DFT results

HSE predicts that TeO3 (Cmcm, orthorhombic) (carriers: electrons) has a me* (HSE06, lightest direction) of 0.46 m_e, a largest principal electron effective mass (HSE06) of 0.67 m_e, an assured electron DOS mass mde calculated with the HSE06 hybrid functional of 0.57 m_e, a HSE06 Fermi surface complexity factor for electrons of 1, an assured Fermi surface complexity factor for electrons from HSE06 of 1 and a minimum same-k energy spacing from the lowest conduction band to the next near the conduction band minimum in HSE06 of 2.16 eV.